SiS2, sheet, two layers, parallel, S over S / r2SCAN+D3(BJ) / interlayer binding energy E_b of the two sheets: 0.208 J/m2